Formula & Symmetry & Case & Functional & Remark & Result \\
\hline
KSrBiI$_{6}$ & P312 & cell parameters taken from KCaBiI$_{6}$ & r²SCAN & - & mean electronic relative permittivity 3.828; long-wavelength refractive index (mean over directions) 1.956; birefringence (extraordinary less ordinary index) -0.077 \\
Li$_{2}$InBS$_{4}$ & I-4 & - & GGA-PBEsol & - & elastic constant C33 69.07 GPa; elastic constant C44 35.38 GPa; Poisson's ratio (Hill average) 0.303; longitudinal speed of sound in a polycrystal 5.237 km/s; transverse speed of sound in a polycrystal 2.784 km/s; elastic Debye temperature 350.4 K \\
C6H18N2O10Te2V2 & P21/c & - & HSE06 & - & calculated least direct gap 4.32 eV; calculated band gap with spin-orbit coupling 4.29 eV \\
TiCu$_{3}$ & Fm-3m & - & rSCAN & doubtful: it includes the strain energy of another functional's geometry & formation energy -0.06 eV per atom \\